[HSE06] O5Sr2W (space group #63): optical dielectric constant = 3.50, index of refraction (n) = 1.87, Δn = 0.121, optical reflectivity at photon energies below E_g = 0.092, electronic part of the polarisability (α_el) = 14.5 Å³ per formula unit
[HSE06] AgCoF6 (space group P-1): optical dielectric constant = 3.40, index of refraction (n) = 1.84, Δn = 0.355, optical reflectivity at photon energies below E_g = 0.088, electronic part of the polarisability (α_el) = 10.6 Å³ per formula unit